Formula; Space group; Method; Hole DOS effective mass [m_e]; 300 K effective density of valence-band states N_V [per cm³]; Splitting of the top two valence bands [eV]
ZnMoPoO₆; P2₁2₁2; r2SCAN+rVV10; 8.4; 6.1e+20; 0.00